RPA+ on HSE06's orbitals run on zincblende GaAs, hydrogen diffusing interstitially, q=-1 finished: 3D migration barrier = 0.99 eV